DFT results

At the DFT-LDA level, Ga2O6SnZn (#146) (+2% uniaxial strain along [11-20]) (remark: doubtful) shows a hole conductivity effective mass (directional harmonic mean) of 1.988 m_e.
According to HSE, the (111) face of C12H6Li2O4 (#14) (terminated by O (out of HC3O), with 2 H, HC3 (out of HC3O) and H beneath, from the bulk band edges) has a surface electron affinity χ of 3.4 eV.
At the HSE level, Br4KNaSr (#74) shows a calculated band-gap energy of 5.2 eV.
According to MGGAC, MoO8SiY2 (#82) has a CBM effective mass of 2.88 m_e.
At the r²SCAN level, A15 Zr3Au (Pm-3n) shows an E_f of -0.4 eV/atom.
At the r²SCAN level, Fe4Ir3Pd (#47) shows a ⟨q_Bader⟩(Fe) of 0.76 e, a ⟨q_Bader⟩(Ir) of -0.83 e and a ⟨q_Bader⟩(Pd) of -0.55 e.
At the r2SCAN+rVV10 level, GaMnRh2 (#225) (+1.5% uniaxial strain along [001]) shows a density of electronic states g(E) within roughly 0.2 eV on either side of the Fermi level of 0.578 states/eV per atom, a mean magnitude of the group velocity on the Fermi surface of 3.164 10⁵ m/s, a spin polarisation of the electronic states near the Fermi level of 63.87 %, a largest on-site spin moment of 3.829 Bohr magnetons, a ΔE vs. the undeformed cell of 1.695 meV per atom and a tension-positive uniaxial stress of 2.696 GPa.
According to HSE, As4GeSe8 (#216) has a calculated band-gap energy of 0.9 eV.
According to HSE, SrLi2O2 (I41/amd) has a calculated band-gap energy of 4.7 eV.
At the r²SCAN level, HfTiPt2 (Amm2) shows a rigidity modulus of 59.9 GPa, an elastic modulus of 162 GPa, a Poisson's ratio σ of 0.36, a volumetric mass density of 14.6 g/cm3, a bulk modulus −V(∂P/∂V) of 181 GPa and an A^U of 1.8.
At the r2SCAN+rVV10 level, C2H10N2O8P2Zn2 (#15) shows a number of 2p electrons per carbon atom in filled states of 2.9, a DOS-weighted average of E − E_VBM over occupied C 2p states of -4.97 eV, a number of 3p electrons per phosphorus atom in filled states of 1.1, a DOS-weighted average of E − E_VBM over occupied P 3p states of -4.93 eV, a number of 2p electrons per oxygen atom in filled states of 5.1 and a DOS-weighted average of E − E_VBM over occupied O 2p states of -2.73 eV.
At the r²SCAN level, HgS3Se2Zn4 (#44) shows a G_H of 27.03 GPa, an isotropic Young's modulus in the Voigt–Reuss–Hill (VRH) scheme of 71.71 GPa, a polycrystalline Poisson's ratio ν (Hill average) of 0.327, a longitudinal acoustic velocity (polycrystalline average) of 4.404 km/s and a v_t (polycrystal) of 2.235 km/s.
According to a dielectric-dependent hybrid+SOC, the La0.5Y0.5Sc0.75Lu0.25O3–lead zirconate heterointerface, (001) orientation, at the in-plane lattice constant of La0.5Y0.5Sc0.75Lu0.25O3 (remark: this method failed a lab check: barrier for electrons) has a band offset CBM(PbZrO3) − CBM(La0.5Y0.5Sc0.75Lu0.25O3) of -2.273 eV.
At the r²SCAN level, the (0001) face of B20Ga3Ti13 (#187) shows a surface formation energy of 2.3 J/m².
At the GGA-PBEsol level, the (100) face of half-Heusler NiSbTi (no spin) shows a work function of 4.2 eV.
At the r2SCAN+rVV10 with HSE06 band edges level, I4/mcm copper dialuminide (110) on a R-3m gallium germanium telluride (0001) substrate (remark: this method failed a lab check: a barrier's change between two metals on one substrate) shows an n-type SBH of 0.24 eV and a p-type SBH of 0.56 eV.
According to r2SCAN+rVV10 with HSE06 band edges, a native Sb interstitial (Sb_i) in AlIn3Sb4 (#215) (in the growth that favours it most) has a defect formation energy of the +3 charge state for E_F at the valence band edge of 2.32 eV, a defect formation energy of the +2 charge state for E_F at the valence band edge of 2.50 eV, a defect formation energy of the +1 charge state for E_F at the valence band edge of 2.28 eV, a defect formation energy of the 0 charge state for E_F at the valence band edge of 2.77 eV and a defect formation energy of the -1 charge state for E_F at the valence band edge of 3.56 eV.
According to r²SCAN, Cu4Sc3 (#139) has a Sc 3d partial density of states at the Fermi level per eV per Sc atom of 0.70 and a Cu 3d partial density of states at the Fermi level per eV per Cu atom of 0.050.
At the r²SCAN level, Pd5Zn (#65) shows a resistivity–mean free path product along the worst axis of 12.4 ×10⁻¹⁶ Ω m² and a spin polarization of the current of 10 %.
According to r²SCAN, the (211) face of Al4FeN5 (#82) (remark: may be polar) has a surface formation energy of 3.0 J/m².
At the r²SCAN level, the 99Ru Mössbauer effect in RuYZn2 (#62) shows a δ(Ru) relative to metallic Ru of -0.18 mm/s, a Ru Mössbauer quadrupole coupling constant e²qQ of 0.83 mm/s, a ruthenium electric field gradient (V_zz) of 10.7 ×10²¹ V/m² and a η of the EFG at Ru of 0.15.
At the PET-OMat-S (machine-learned potential) level, AlCoCu2 (#12) shows a bulk modulus B of 148 GPa.
At the r²SCAN level, a random alloy of AlRhO3 (R-3c) shows an average nearest-neighbor distance d(Al–O) of 1.94 Å and an average nearest-neighbor distance d(Rh–O) of 2.04 Å.
At the r²SCAN level, Ni2RhZn4 (I4/mmm) shows a bulk modulus B of 147 GPa.
At the r2SCAN+rVV10 level, Ca2NaTe4Y (#10) shows a rigidity modulus of 26 GPa and an elastic modulus of 65 GPa.
According to vdW-DF3-opt1, Ag6AuSc4Zn (#107) has an average volume per atom of 18 A^3/atom.
At the HSE06, as a correction to r2SCAN+rVV10 level, the (011) face of β-Al2O5Ti (#63) shows a HSE06 depth of the valence band maximum below the vacuum level of 7.81 eV and a HSE06 electron affinity of the most stable surface of 3.06 eV.
At the r2SCAN+rVV10 level, CuGa3P2Se2 (#42) shows an energy relative to the most stable decomposition products of 22 meV per atom.
At the r2SCAN+U+rVV10 level, Mn2NiO6 (#162) shows an E_f of -1.4 eV/atom.
According to r²SCAN, a cobalt disilicide contact to SiGe(110) has a γ_int of 1.14 J/m².
According to r²SCAN, BaCaOSb2Sr2 (#107) has a powder d_eff of 11.6 pm/V, a max. d_SHG (all polarizations parallel) of 16.8 pm/V and a Miller's ratio of 0.042 pm/V.
According to r2SCAN+rVV10, the P6_3/mmc Ta2AlC(0001)/Fm-3m lead selenide (100) interface (remark: this method failed a lab check: work of separation) has a work of separation of 2.77 J/m².